DFT results

Within r²SCAN, the lanthanum manganese iron silicide LaMnFeSi₂ (I4̄m2, no. 119) is found to have a unit cell volume (10 atoms) of 176.9 Å³.

Within GGA-PBEsol, ScZn₂SbS₃O₃ (P1, no. 1) is found to have a conventional cell volume of 154.4 Å³, a number of formula units Z of 1 and a volume per atom of 15.44 Å³.

Within r²SCAN+rVV10, the barium yttrium scandium telluride Ba₃Y₃ScTe₈ (R3̄m, no. 166) is found to have a conventional cell volume (hexagonal axes) of 1625 Å³ and a number of atoms in the cell of 45.

Within EAM (force field), Ni3Pt (P-6m2) is found to have a cell volume V of 46.86 Å³, a number of formula units Z of 1 and a volume per atom of 11.71 Å³.

Within r²SCAN, intermetallic PdAu₂ (I4/mmm, no. 139) is found to have a unit cell volume of 99.66 Å³ and a number of atoms in the cell of 6.

Within HSE, the lanthanum cobalt antimonide LaCoSb (I4₁md, no. 109) (remark: doubtful: it relaxed to a cell whose proportions differ from the given one's by over 8%) is found to have a unit cell volume of 279.3 Å³ and a number of formula units Z of 4.

Within r²SCAN, Ba₂TiO₂S₂ (P2₁/m, no. 11) is found to have a cell volume V (14 atoms) of 332.3 Å³.

Within GGA-PBEsol, V3AlC2 (P63/mmc) is found to have a volume of the conventional unit cell of 128.3 Å³ and a number of atoms in the cell of 12.

Within GGA-PBEsol, the titanium platinum tin silicide Ti₂Pt₂SnSi (R3m, no. 160) is found to have a unit cell volume (hexagonal axes) of 324.5 Å³ and a number of atoms in the cell of 18.

TeSe₅ (P1, no. 1) was studied in LDA, where its cell volume V (6 atoms) equals 144.6 Å³.

the vanadium tin sulfide VSn₂S₆ (C2/m, no. 12) was studied in PBE+D3(BJ), where its unit-cell volume (Z = 2) equals 369.3 Å³.

Within r²SCAN, NaAcS2 (R-3m) is found to have a cell volume (hexagonal axes) of 329.8 Å³ and a number of atoms in the cell of 12.